{"compound": "Pd2Bi", "space_group": "No. 36", "method": "DFT (r2SCAN)", "volume of the conventional unit cell (24 atoms) [Å³]": 456.9}
{"compound": "AgCuZnSiTe3Se", "space_group": "No. 1", "method": "PET-OMat-S (machine-learned potential)", "unit-cell volume (8 atoms) [Å³]": 220.0, "volume per atom [Å³]": 27.50}
{"compound": "Y2Ni2Te", "space_group": "No. 187", "method": "SevenNet-0 (machine-learned potential)", "unit-cell volume [Å³]": 112.1, "number of formula units Z": 1}
{"compound": "InSc4N5", "space_group": "No. 166", "method": "PET-OMat-S (machine-learned potential)", "volume of the unit cell (hexagonal axes) [Å³]": 354.8, "number of atoms in the cell": 30}
{"compound": "HfZr3Cl8", "space_group": "No. 160", "method": "HSE06+D3", "unit cell volume (hexagonal axes, 36 atoms) [Å³]": 772.8}
{"compound": "TaNiSi", "space_group": "No. 216", "method": "r2SCAN+rVV10", "volume of the unit cell (12 atoms) [Å³]": 177.2}
{"compound": "Ni3Pb", "space_group": "No. 194", "method": "EAM (force field)", "remark": "doubtful: it relaxed to a cell whose proportions differ from the given one's by over 8%", "unit cell volume (Z = 2) [Å³]": 132.4}
{"compound": "Na4AgI5", "space_group": "No. 166", "method": "DFT (PBEsol)", "unit cell volume (hexagonal axes) [Å³]": 944.4, "number of formula units Z": 3}
{"compound": "Ba4P2O", "space_group": "No. 64", "method": "PET-MAD-S 1.6 (machine-learned potential)", "conventional cell volume [Å³]": 891.8, "number of atoms in the cell": 28, "volume per atom [Å³]": 31.85}
{"compound": "D022 TiAl3", "space_group": "No. 139", "method": "revTPSS", "conventional cell volume (8 atoms) [Å³]": 124.8, "volume per atom [Å³]": 15.60}
{"compound": "rock-salt BaS", "method": "r2SCAN+rVV10, at 300 K with vibrations", "unit cell volume [Å³]": 264.2, "number of formula units Z": 4, "volume per atom [Å³]": 33.02}
{"compound": "ZnSiN2", "space_group": "No. 160", "method": "PBE+D3(BJ)", "unit cell volume (hexagonal axes, Z = 3) [Å³]": 126.9, "volume per atom [Å³]": 10.58}
{"compound": "antiperovskite Ba3SnO", "space_group": "Pm-3m", "method": "DFT (r2SCAN)", "cell volume [Å³]": 163.4, "number of atoms in the cell": 5}
{"compound": "La4Pt2O", "space_group": "No. 139", "method": "DFT (r2SCAN)", "cell volume V (14 atoms) [Å³]": 362.3}
{"compound": "TiSn2S6", "space_group": "R-3", "method": "r2SCAN+D3(BJ)", "volume of the conventional unit cell (hexagonal axes) [Å³]": 593.5, "number of atoms in the cell": 27}
{"compound": "Sr2CoIrSi2", "space_group": "No. 115", "method": "r2SCAN+rVV10", "volume of the conventional unit cell (6 atoms) [Å³]": 140.7}